First-principles data

Task: estimate the PBEsol result for chalcopyrite AgGaSe2 (I-42d, tetragonal).
Answer: cell volume V 399.5 Å³, number of formula units Z 4 and volume per atom 24.97 Å³

Task: estimate the B3LYP result for hexagonal GeMn3.
Answer: unit-cell volume (Z = 2) 131.5 Å³

Task: estimate the r2SCAN result for Ag2Hg2Pd5Y (Cmmm, orthorhombic).
Answer: volume of the unit cell 351.8 Å³ and number of atoms in the cell 20

Task: estimate the N12 result for AsAu6Cs2Rb4Sb3 (Pm, monoclinic).
Answer: unit-cell volume 534.3 Å³ and number of formula units Z 1

Q: What does SevenNet-l3i5 (machine-learned potential) give for Ga4InIr5 (P4/mmm, tetragonal)?
A: The unit cell volume is 148.5 Å³, the number of atoms in the cell is 10 and the volume per atom is 14.85 Å³.

Task: estimate the r2SCAN+rVV10 result for MgN2Zr (I4_1/amd, tetragonal).
Answer: volume of the unit cell 181.9 Å³ and number of formula units Z 4

Task: estimate the PET-OMat-S+D3(BJ) (machine-learned potential) result for InGaSSe (P3m1).
Answer: unit cell volume 201.5 Å³ and number of formula units Z 2

Task: estimate the r2SCAN result for EuHSbZn (P4/nmm, tetragonal).
Answer: unit cell volume (8 atoms) 159.2 Å³

Q: What does MACE-MPA-0 (machine-learned potential) give for AsNbSi (P4/nmm, tetragonal)?
A: The unit cell volume is 98.64 Å³ and the number of formula units Z is 2.

Task: estimate the r2SCAN result for Bi6WO12 (R-3).
Answer: unit cell volume (hexagonal axes, 57 atoms) 884.1 Å³ and volume per atom 15.51 Å³

Task: estimate the rev-vdW-DF2 result for GeO4Zn3 (R3m, rhombohedral).
Answer: volume of the unit cell (hexagonal axes) 301.7 Å³, number of formula units Z 3 and volume per atom 12.57 Å³

Q: What does LDA give for GeSi (P3m1, trigonal)?
A: The unit cell volume is 164.6 Å³, the number of atoms in the cell is 8 and the volume per atom is 20.58 Å³.